Calculations on α-lead orthovanadate (C2) with r2SCAN yield a magnetic moment per formula unit of 0.00 μB.
With r2SCAN, we obtain for spinel CuHf2S4 a net moment per formula unit of 0.00 μB.
With LDA, we obtain for CaLi9Co2 (P6/mmm) (remark: another spin order may be lower) a net magnetic moment of 2.18 μB per formula unit.
With HSEsol, we obtain for KAgTe (P4/nmm) a net magnetic moment of 0.00 μB/formula unit.
With r2SCAN+rVV10, we obtain for K2OsF6 (P-3m1) a net moment of 0.00 μB/formula unit.
With r2SCAN+rVV10, we obtain for Li3RhSi (Cmcm) a magnetic moment of 0.00 μB per formula unit.
Calculations on Sr2InAl3 (Cm) with r2SCAN yield a net moment of 0.00 μB/formula unit.
Calculations on CaMn3Ge (C2) with r2SCAN yield a net magnetic moment of 0.00 μB per formula unit.
Calculations on SrRhO3 (Pnma) with r2SCAN yield a net magnetic moment of 1.0 μB per formula unit.
With r2SCAN, we obtain for LaYRu4 (R3m) a total spin moment per formula unit of 0.00 μB.
With SCAN+rVV10, we obtain for Mn3NiAl4 (C2/m) (remark: another spin order may be lower) a total magnetic moment of 9.30 μB per formula unit.
With r2SCAN, we obtain for K3CrMn2P3 (C2/m) a total magnetic moment of 0.00 μB per formula unit.
With r2SCAN, we obtain for KNiBO3 (P212121) a magnetic moment of 0.00 μB per formula unit.
With r2SCAN, we obtain for La10Pb3I4 (P31m) a total magnetic moment of 0.00 μB/formula unit.
With PBEsol, we obtain for TiSi2C2Sn (P3m1) a magnetic moment of 0.32 μB/formula unit.
Calculations on PrAlSi (I41md) with r2SCAN (remark: 4f moments left out) yield a magnetic moment of 0.00 μB per formula unit.